## Al$_{2}$O$_{3}$/Hf$_{3}$Pb interface
r2SCAN with HSE06 band edges results
remark: a learned potential made the glass; doubtful
Φ$_{Bp}$: 4.528 eV

## SrMnO2Br (Cmcm)
r2SCAN+U results
zz component of the Br electric-field-gradient tensor in its principal axis system: 2.20 ×10²¹ V/m²
EFG asymmetry parameter η at the Br site: 0.20
Br quadrupolar coupling magnitude: 16.4 MHz
frequency of the uppermost Br NQR line: 8.25 MHz

## RbAgCdS$_{2}$ (Cmme)
r2SCAN+rVV10 results
electron DOS effective mass: 0.40 m_0
conduction-band effective DOS at room temperature: 6.4e+18 per cm³
E$_{CB2}$ − E$_{CB1}$: 0.60 eV
m$_{h}$*: 1.0 m_0
density-of-states mass m$_{d}$* for holes: 1.1 m_0
effective density of states at the valence band edge at room temperature: 3.1e+19 per cm³

## VFeGa (I4mm)
rSCAN results
remark: doubtful: it includes the strain energy of another functional's geometry
ΔE$_{f}$: -0.06 eV/atom

## Y$_{2}$InBi (Cmcm)
r2SCAN+rVV10 results
C44: 24.4 GPa
C55: 64.7 GPa
C66: 23.5 GPa

## SrIr$_{2}$Ga$_{3}$ (Cmcm)
DFT (r2SCAN) results
remark: metallic, and in good metals electrons carry most of the heat
K/G: 2.19
longitudinal elastic wave velocity (v$_{l}$): 4.23 km s⁻¹
v$_{t}$: 2.25 km s⁻¹
Debye velocity: 2.52 km s⁻¹
θ$_{D}$: 282 K
minimum lattice contribution to the thermal conductivity: 0.69 W/(m K)

## LaPt$_{4}$In$_{4}$ (P6$_{3}$/mmc)
DFT (r2SCAN) results
Fermi-level density of states g(E$_{F}$) in the presence of SOC: 0.38 per eV per atom

## K3DyV2O8 (P-3m1)
DFT (r2SCAN) results
position of the strongest infrared absorption band: 758 cm-1
IR intensity of the most intense mode: 6345 km/mol
total intensity of the IR-active modes: 11047 km/mol
highest polar longitudinal optical phonon frequency: 1011 cm-1

## M'-GdTaO$_{4}$, 600 K
DFT (r2SCAN) results
frequency ω at which the normalized cumulative κ$_{L}$ reaches 50%: 66 cm-1
frequency ω at which the normalized cumulative κ$_{L}$ reaches 90%: 367 cm-1

## CuAu-I ordered InGaAs2 (P-4m2), C on As's site next to C on As's site, an ordered alloy
hybrid DFT (HSE06) results
remark: the host may rearrange around C_As–C_As(0)
binding energy for neutral pair from neutral constituents (positive if bound): 0.55 eV

## LiMg$_{4}$Os$_{2}$H$_{13}$ (P6$_{3}$/mmc), Dy$_{Li}$
r2SCAN with HSE06 band edges results
remark: further charges may be stable
ZPL (h⁺ capture at q = +1): 3.67 eV
structural relaxation energy after a defect of charge +1 captures a hole: 0.55 eV
mean energy of the phonons coupled to hole capture by a centre of charge +1: 72 meV
Huang–Rhys factor S (lower bound, hole capture, q = +1): 7.5
ΔE$_{b}$ (classical, nonradiative hole capture, q = +1): 4.47 eV
peak emission energy E$_{em}$ for hole capture at charge +1 (if radiative): 3.12 eV

## SrGa$_{2}$Te$_{4}$ (Cccm)
r2SCAN+rVV10 results
density: 5.33 g/cm^3
decomposition energy (negative if stable): -20 meV per atom
cohesive energy per atom: 3.45 eV/atom

## Cs2KRh(CN)6 (P21/c)
HSE06+SOC results
electron effective mass m*: 21.00 m_0

## BiMg$_{2}$VO$_{6}$ (Pnma)
r2SCAN+rVV10, corrected for spin-orbit coupling results
ΔE$_{f}$: -2.48 eV/atom

## BaAu$_{2}$SiSe$_{3}$S (P1)
r2SCAN+rVV10 and r2SCAN results
Raman shift Δν̃ of the most intense peak: 253 cm-1
Raman peak area percent (strongest line): 29
Raman efficiency of the strongest peak: 1700 ×10⁻⁹ per cm per sr
total Raman scattering efficiency: 6000 ×10⁻⁹ per cm per sr
mean ε$_{∞}$: 6.60

## AmOCl (P4/nmm), neutral Li interstitial, 24-atom cell
HSE12 results
total spin magnetic moment of the cell: 49 Bohr magnetons
maximum spin magnetic moment on a single atom: 5.460 Bohr magnetons